We ran r2SCAN on RbBiSbF7 in P21 and found that its total spin moment is 0.00 μB/formula unit.
When NaBa31O31Br in I4mm is calculated with PBE0, the net magnetic moment is 0.00 μB per formula unit.
When RbSnGeSiP3 in I4/m is calculated with r2SCAN+rVV10, the magnetic moment per formula unit is 0.00 μB.
We ran r2SCAN+D3(BJ) on 1T-VTe2 in P-3m1 (remark: other calculations of this phase find no net moment) and found that its M_tot is 1.30 μB per formula unit.
We ran r2SCAN on Co2CrSi in Fm-3m and found that its net magnetic moment is 4.0 μB per formula unit.
We ran r2SCAN on TiMoBeGe in P21/m and found that its total magnetic moment is 0.00 μB/formula unit.
When VRu3Ge2 in P4/mmm is calculated with HSE06 (remark: another spin order may be lower), the net moment is 1.09 μB/formula unit.
We ran r2SCAN+rVV10 on In3As5F12 in Cc and found that its net moment is 0.00 μB/formula unit.